First-principles data

[r2SCAN+rVV10] melt-quenched amorphous Ta-Zr-O (cation ratio Ta:Zr = 57:43) (remark: a learned potential made the glass; this method failed its lab check; its conductivities tend to be low): thermal conductivity at 600 K from Allen-Feldman theory = 0.985 W/(m·K)